Calculated properties

Crystal; Symmetry; Method; Remark; Total magnetic moment per formula unit [μB]
Au2Cu2O3; I41/amd, #141; mBEEF; "doubtful; other calculations of this phase find no net moment"; 1.98